Computed values

We ran r²SCAN on 151Eu Mössbauer spectroscopy of orthorhombic InEu2 in Pnma and found that its average isomer shift relative to EuF3 is -7.2 mm/s.